Calculated properties

According to r2SCAN, CsInO2 [R-3m] (temperature: 300, carriers: electrons, doping: 20) has an AMSET-calculated n-type mobility at 300 K along the axis with the second-highest mobility of 77 cm² V⁻¹ s⁻¹, a POP share of the total electron scattering rate at 300 K (pure crystal) of 98 %, an intrinsic electron–polar-phonon scattering rate at 300 K of 73.7 per ps, an AMSET-calculated electron drift mobility at a carrier density of 10²⁰/cm³ and 300 K of 87 cm² V⁻¹ s⁻¹, a σ (AMSET, n-type, 10²⁰ cm⁻³, 300 K) of 1400 S/cm and a (S²σ)_max along the best-performing axis (n-type, T = 300 K, AMSET) of 3.5 μW/(cm K²).